Crystal	Space group	Theory	Result
orthorhombic K2NaInSb2	Ibam	the study of doping limits (r²SCAN+rVV10, against HSE06's band edges)	lowest Fermi level attainable by p-type doping, referenced to the VBM -0.11 eV; n-type Fermi-level limit below EC -0.09 eV
rhombohedral Cs3In(O2)3	R32	the study of doping limits (r²SCAN, against HSE06's band edges)	lowest Fermi level attainable by p-type doping, referenced to the VBM 2.93 eV
hexagonal SiAs (silicon monoarsenide)	P6_3/mmc	the study of doping limits (r²SCAN+rVV10, against HSE06's band edges)	lowest Fermi level attainable by p-type doping, referenced to the VBM -0.97 eV; n-type Fermi-level limit below EC -0.625 eV
rhombohedral Mg9In14GeS32	R3m	the study of doping limits (r²SCAN, against HSE06's band edges)	lowest Fermi level attainable by p-type doping, referenced to the VBM 1.29 eV; n-type Fermi-level limit below EC 0.73 eV